- nickel rhodium fluoride NiRhF6 in P312: r²SCAN+U electron band mass 13.00 m₀
- francium niobium fluoride Fr2NbF6 in C2/m: DFT-r2SCAN electron band mass 46.00 m₀